NaAgPdF6 (No. 163); r2SCAN; mean Bader basin volume V_Bader of Na 8.2 Å3; mean Bader basin volume V_Bader of Ag 18.6 Å3; mean Bader basin volume V_Bader of Pd 10.8 Å3; mean Bader basin volume V_Bader of F 14.8 Å3
Mn3Pd2Pt3 (Cmmm); r2SCAN; mean Bader basin volume V_Bader of Mn 10.5 Å3; mean Bader basin volume V_Bader of Pd 16.0 Å3; mean Bader basin volume V_Bader of Pt 18.4 Å3
Rb3TlPu3Se8 (R-3m); r2SCAN+rVV10; mean Bader basin volume V_Bader of Rb 29.3 Å3; mean Bader basin volume V_Bader of Tl 22.8 Å3; mean Bader basin volume V_Bader of Pu 21.0 Å3; mean Bader basin volume V_Bader of Se 37.9 Å3
KCrSn2Br8 (No. 2); r2SCAN+U+rVV10; mean Bader basin volume V_Bader of K 23.2 Å3; mean Bader basin volume V_Bader of Cr 10.2 Å3; mean Bader basin volume V_Bader of Sn 25.6 Å3; mean Bader basin volume V_Bader of Br 36.2 Å3
C7H11NNiO8 (P-1); r2SCAN+U+rVV10; mean Bader basin volume V_Bader of N 12.6 Å3; mean Bader basin volume V_Bader of H 2.9 Å3; mean Bader basin volume V_Bader of Ni 9.0 Å3; mean Bader basin volume V_Bader of C 8.7 Å3; mean Bader basin volume V_Bader of O 16.4 Å3
Sc3Rh3GeAs2 (P-62m); r2SCAN; mean Bader basin volume V_Bader of Sc 10.6 Å3; mean Bader basin volume V_Bader of Rh 19.2 Å3; mean Bader basin volume V_Bader of Ge 15.0 Å3; mean Bader basin volume V_Bader of As 21.2 Å3
RbTlAgI3 (No. 11); r2SCAN+rVV10; mean Bader basin volume V_Bader of Rb 29.5 Å3; mean Bader basin volume V_Bader of Tl 33.1 Å3; mean Bader basin volume V_Bader of Ag 22.9 Å3; mean Bader basin volume V_Bader of I 50.0 Å3
Ag3Ga2Al (No. 59); r2SCAN; mean Bader basin volume V_Bader of Ag 18.4 Å3; mean Bader basin volume V_Bader of Ga 16.5 Å3; mean Bader basin volume V_Bader of Al 12.1 Å3
GaCrV3Se8 (R3m); r2SCAN; mean Bader basin volume V_Bader of Ga 14.9 Å3; mean Bader basin volume V_Bader of Cr 10.6 Å3; mean Bader basin volume V_Bader of V 10.4 Å3; mean Bader basin volume V_Bader of Se 27.6 Å3
Li2CeBr6 (No. 162); r2SCAN+rVV10; mean Bader basin volume V_Bader of Li 3.9 Å3; mean Bader basin volume V_Bader of Ce 18.5 Å3; mean Bader basin volume V_Bader of Br 37.9 Å3
K2LiVSe4 (No. 70); r2SCAN+rVV10; mean Bader basin volume V_Bader of K 22.3 Å3; mean Bader basin volume V_Bader of Li 3.6 Å3; mean Bader basin volume V_Bader of V 10.7 Å3; mean Bader basin volume V_Bader of Se 41.0 Å3
Ag2PbF6 (No. 2); r2SCAN+rVV10; mean Bader basin volume V_Bader of Ag 15.9 Å3; mean Bader basin volume V_Bader of Pb 21.3 Å3; mean Bader basin volume V_Bader of F 14.0 Å3
SrSn3O4 (No. 190); r2SCAN; mean Bader basin volume V_Bader of Sr 18.0 Å3; mean Bader basin volume V_Bader of Sn 23.5 Å3; mean Bader basin volume V_Bader of O 14.2 Å3
La2YFe9 (No. 166); r2SCAN; mean Bader basin volume V_Bader of La 21.1 Å3; mean Bader basin volume V_Bader of Y 15.1 Å3; mean Bader basin volume V_Bader of Fe 15.5 Å3
Rb4La3SbS8 (R-3m); r2SCAN+rVV10; mean Bader basin volume V_Bader of Rb 28.2 Å3; mean Bader basin volume V_Bader of La 21.5 Å3; mean Bader basin volume V_Bader of Sb 21.6 Å3; mean Bader basin volume V_Bader of S 34.2 Å3
C13H11N3O2Os (P-1); r2SCAN+rVV10; mean Bader basin volume V_Bader of Os 13.7 Å3; mean Bader basin volume V_Bader of C 10.0 Å3; mean Bader basin volume V_Bader of O 19.8 Å3; mean Bader basin volume V_Bader of N 11.6 Å3; mean Bader basin volume V_Bader of H 6.6 Å3
CaSn3Br8 (R-3m); r2SCAN+rVV10; mean Bader basin volume V_Bader of Ca 13.8 Å3; mean Bader basin volume V_Bader of Sn 23.6 Å3; mean Bader basin volume V_Bader of Br 39.1 Å3
NiMnAsO6 (No. 163); r2SCAN+U; mean Bader basin volume V_Bader of Ni 8.7 Å3; mean Bader basin volume V_Bader of Mn 6.5 Å3; mean Bader basin volume V_Bader of As 5.7 Å3; mean Bader basin volume V_Bader of O 10.9 Å3
Zr2Si2SeS (No. 99); r2SCAN; mean Bader basin volume V_Bader of Zr 13.2 Å3; mean Bader basin volume V_Bader of Si 17.8 Å3; mean Bader basin volume V_Bader of Se 23.7 Å3; mean Bader basin volume V_Bader of S 21.9 Å3
BiF3 (No. 63); r2SCAN+rVV10; mean Bader basin volume V_Bader of Bi 16.1 Å3; mean Bader basin volume V_Bader of F 11.8 Å3
ZrNi (No. 51); r2SCAN; mean Bader basin volume V_Bader of Zr 14.9 Å3; mean Bader basin volume V_Bader of Ni 18.1 Å3
ordered BaIn0.5Ga1.5 (No. 8); r2SCAN; mean Bader basin volume V_Bader of Ba 28.2 Å3; mean Bader basin volume V_Bader of In 30.0 Å3; mean Bader basin volume V_Bader of Ga 26.4 Å3
Cs2ThI2Br4 (No. 139); r2SCAN+rVV10; mean Bader basin volume V_Bader of Cs 41.1 Å3; mean Bader basin volume V_Bader of Th 21.3 Å3; mean Bader basin volume V_Bader of I 50.7 Å3; mean Bader basin volume V_Bader of Br 41.8 Å3
Ba2CaSe3 (No. 70); r2SCAN+rVV10; mean Bader basin volume V_Bader of Ba 27.7 Å3; mean Bader basin volume V_Bader of Ca 15.0 Å3; mean Bader basin volume V_Bader of Se 41.6 Å3
Ba2RhZnN (No. 123); r2SCAN+rVV10; mean Bader basin volume V_Bader of Ba 27.0 Å3; mean Bader basin volume V_Bader of Rh 26.3 Å3; mean Bader basin volume V_Bader of Zn 30.9 Å3; mean Bader basin volume V_Bader of N 12.9 Å3
Ni(HSeO3)2·4H2O (No. 15); r2SCAN+U+rVV10; mean Bader basin volume V_Bader of Ni 8.7 Å3; mean Bader basin volume V_Bader of H 1.6 Å3; mean Bader basin volume V_Bader of Se 17.3 Å3; mean Bader basin volume V_Bader of O 16.7 Å3
rhombohedral PuGa3; r2SCAN; mean Bader basin volume V_Bader of Pu 21.2 Å3; mean Bader basin volume V_Bader of Ga 18.8 Å3
Ti3Ir4Zn (No. 51); r2SCAN; mean Bader basin volume V_Bader of Ti 8.7 Å3; mean Bader basin volume V_Bader of Ir 20.0 Å3; mean Bader basin volume V_Bader of Zn 10.5 Å3
Sc2CoRh (No. 225); r2SCAN; mean Bader basin volume V_Bader of Sc 10.4 Å3; mean Bader basin volume V_Bader of Co 18.8 Å3; mean Bader basin volume V_Bader of Rh 24.9 Å3
In4GaBi2 (Cmmm); r2SCAN+rVV10; mean Bader basin volume V_Bader of In 25.7 Å3; mean Bader basin volume V_Bader of Ga 21.6 Å3; mean Bader basin volume V_Bader of Bi 34.5 Å3
Sr4Bi3F17 (P1); r2SCAN; mean Bader basin volume V_Bader of Sr 16.3 Å3; mean Bader basin volume V_Bader of Bi 15.5 Å3; mean Bader basin volume V_Bader of F 13.6 Å3
C7H13InO2 (P-1); r2SCAN+rVV10; mean Bader basin volume V_Bader of In 17.1 Å3; mean Bader basin volume V_Bader of H 6.8 Å3; mean Bader basin volume V_Bader of C 10.6 Å3; mean Bader basin volume V_Bader of O 16.4 Å3